According to r2SCAN + SOC, negative charge carriers (e⁻) in orthorhombic Ca₃BiP (space group Pnma) has a (S²σ/τ)_max at room temperature of 5.8 ×10¹⁰ W/(m K² s), a (S²σ/τ)_max at T = 600 K of 15 ×10¹⁰ W/(m K² s) and a (S²σ/τ)_max at T = 900 K of 26 ×10¹⁰ W/(m K² s). According to DFT-r2SCAN, substitutional Sn on the Ga site at the Pt(311)/GaN(101̄0) interface (2.02×10¹⁴/cm²) (remark: a lone dopant may differ; an idealized interface; this method failed its lab check on Si and Ge) has an electron Schottky barrier height shift, doped minus undoped of -0.26 eV. According to DFT-HSE06, triclinic C₉H₁₄Br₄ (space group P1̄) has a calculated bandgap energy of 4.80 eV. According to r2SCAN+rVV10, rhombohedral FrK₂Ag₃Sb₂ (space group R3̄m) has a mean atoms-in-molecules (AIM) charge on Fr of 0.70 e, a mean atoms-in-molecules (AIM) charge on K of 0.77 e, a mean atoms-in-molecules (AIM) charge on Ag of -0.23 e and a mean atoms-in-molecules (AIM) charge on Sb of -0.78 e.